Calculated properties

DFT (PBE) gives NiAs-type TiS a unit cell volume of 59.51 Å³ and a number of atoms in the cell of 4.
r2SCAN meta-GGA gives Ti₂Co₈CuNi in P4̄m2 (remark: doubtful) a volume of the conventional unit cell (12 atoms) of 142.7 Å³.
DFT-LDA predicts that LaTaO₄ in P2/c has a unit-cell volume (Z = 2) of 158.9 Å³.
PET-OMat-S (machine-learned potential) gives tetragonal TlInTe₂ in I4/mcm a unit cell volume of 558.6 Å³, a number of formula units Z of 4 and a volume per atom of 34.92 Å³.
r2SCAN meta-GGA gives PbMg₃₉O₄₀ in C2/m a unit cell volume (Z = 2) of 1518 Å³.
r2SCAN meta-GGA predicts that LiLuPtGa in F4̄3m has a volume of the conventional unit cell (16 atoms) of 269.1 Å³.
PET-OMAD-S (machine-learned potential) gives BaLaIr₂Ge₂ in P4mm a volume of the conventional unit cell (Z = 1) of 146.2 Å³.
DFT (PBEsol) gives Ti₂SO in Imm2 a unit cell volume of 96.91 Å³ and a number of formula units Z of 2.